compound & symmetry & case & method & remark & result \\
\hline
Sr2AuSb & Fm-3m & neutral Au vacancy, 32-atom cell & HSE06 & doubtful & calculated maximum gap around the Fermi energy 0.359 eV; total spin moment per cell 1 μ_B \\
Ag$_4$Zn & #71 & - & r²SCAN & - & volume per atom 16.6 A^3/atom \\
alpha-AlH$_6$Li$_3$ & - & temperature: 300 & HSE06 & - & lattice contribution to the thermal conductivity at 300 K, maximum over all directions (Boltzmann transport, HSE06) 6.20 W/m·K; average lattice thermal conductivity without isotope scattering at 300 K from the Boltzmann transport equation using HSE06 6.16 W/m·K; proportion of heat-carrying phonon scattering due to 4-phonon interactions at 300 K (Peierls-Boltzmann equation, HSE06 hybrid functional) 8.0 %; thermal-conductivity-weighted median phonon mean free path at 300 K from HSE06 BTE calculations 24.2 nm; HSE06 lattice thermal conductivity in the a direction at 300 K from the phonon BTE 6.09 W/m·K; phononic thermal conductivity κ$_{ph}$ parallel to the crystallographic b axis at 300 K from the BTE at the HSE06 level 6.09 W/m·K \\
Al$_3$Ga$_5$S$_4$Se$_4$ & #156 & neutral missing S atom (site 2 of 4), supercell size: 48 atoms & GW (G₀W₀@r2SCAN) & - & calculated maximum gap around the Fermi energy 1.488 eV; calculated HOMO-LUMO gap 1.488 eV \\
GaO$_4$V & #12 & (0 0 1)-oriented surface, 12.4 Å thick film & HSE06 & - & calculated energy gap 3.67 eV \\
ordered Ge$_{0.5}$Si$_{0.5}$O$_2$ & #152 & interstitial H, under the most favorable growth conditions for the defect & r2SCAN with HSE06 band edges & - & formation energy E$_f$ of the defect with charge +1 for a Fermi level at the top of the valence band -2.24 eV; formation energy E$_f$ of the defect with charge 0 for a Fermi level at the top of the valence band 3.29 eV; formation energy E$_f$ of the defect with charge -1 for a Fermi level at the top of the valence band 7.02 eV \\
AlO$_{24}$P$_6$Ta$_3$ & #146 & - & r²SCAN & - & square root of the c-axis mean-square displacement (MSD) of Al at 298 K 0.073 Å; root mean square atomic displacement (Al, ⊥ c, 298 K) 0.069 Å; square root of the c-axis mean-square displacement (MSD) of Ta at 298 K 0.063 Å; root mean square atomic displacement (Ta, ⊥ c, 298 K) 0.060 Å; square root of the c-axis mean-square displacement (MSD) of P at 298 K 0.075 Å; root mean square atomic displacement (P, ⊥ c, 298 K) 0.068 Å \\
LaYTi & P4/nmm & - & r²SCAN & - & G 26.9 GPa; E 66.3 GPa; Poisson's ratio 0.23; mass density 5.20 g/cm3; bulk modulus 41.1 GPa; universal anisotropy factor A$_U$ 0.18 \\
La3Ni2Cu3 & Cmcm & - & BEEF-vdW & - & mass density 6.84 g/cm3; decomposition energy (negative if stable) 10 meV per atom; electronic DOS g(E$_F$) 0.75 per eV per atom \\
AsMnO$_6$Sr$_2$ & #87 & - & r2SCAN + spin-orbit coupling & - & anisotropy constant K 0.87 MJ/m³; magnetocrystalline anisotropy (MCA) 0.62 meV per magnetic atom; anisotropy field 5.4 T; hardness parameter κ 2.57; theoretical (BH)_max 33 kJ/m³; spin magnetization 0.41 T \\
ordered AlSb$_{0.5}$P$_{0.5}$ & #115 & - & r2SCAN+rVV10 and r2SCAN & - & square of the largest thickness-shear coupling factor k 0.1 %; thin-film piezo coefficient e31f (max.) 0.07 C/m2; maximum thin-film energy harvesting figure of merit 0.05 GPa \\
GaS$_2$V & #187 & - & r²SCAN & - & V–S nearest-neighbor distance 2.33 Å; Ga–S nearest-neighbor distance 2.59 Å \\
FeRbSSe & #71 & - & r2SCAN+rVV10 & - & E$_{form}$ -0.97 eV per atom \\
Ag$_4$P$_2$S$_7$ & #15 & interstitial Li, under the most favorable growth conditions for the defect & r2SCAN with HSE06 band edges & further charges may be stable & formation energy ΔE$_f$ with the Fermi level at the center of the bandgap 1.49 eV \\
Cs$_2$H$_4$Pd & #136 & - & r²SCAN & - & Voigt–Reuss–Hill shear modulus 4.97 GPa; VRH Young's modulus 13.20 GPa; elastic stiffness c11 21.94 GPa; elastic stiffness c12 9.82 GPa; elastic stiffness c13 8.58 GPa; elastic stiffness c33 17.49 GPa \\
HfLaO$_6$Sb & #149 & - & PBEsol & - & K$_0$ 138 GPa \\